DFT results

According to r²SCAN+rVV10, RbCa2PuCl8 (P2/m) has a ΔE_f of -2.6 eV/atom.
According to HSE06, Ta4CO (C2/m) has a ΔE_f of -0.9 eV/atom.
At the PBEsol level, AlTi4Si2N8 (R3m) shows a ΔE_f of -1.5 eV/atom.
According to AM05, TiMo3 (Fm-3m) has a ΔE_f of -0.1 eV/atom.
At the r²SCAN+D3(BJ) level, Ti2RuCu (P4/mmm) shows a ΔE_f of -0.4 eV/atom.
According to r²SCAN+rVV10, RbLi2ScBr6 (R-3) has a ΔE_f of -1.9 eV/atom.
According to PBEsol, MoNi5 (Cmmm) has a ΔE_f of -0.1 eV/atom.
At the r2SCAN level, VCrSnC (P-3m1) (remark: doubtful) shows a ΔE_f of -0.2 eV/atom.
At the SevenNet-l3i5 (machine-learned potential) level, H4Pb2CuO4I2 (P4mm) shows a ΔE_f of -0.9 eV/atom.
According to r2SCAN, Yb4Rh7Ge6 (Im-3m) has a ΔE_f of -0.9 eV/atom.
At the r2SCAN level, Ni3IrCu2 (Fddd) shows a ΔE_f of 0.1 eV/atom.
According to optB88-vdW, Ag3NbSe2Te2 (Fmm2) (remark: doubtful: it includes the strain energy of another functional's geometry) has a ΔE_f of -0.2 eV/atom.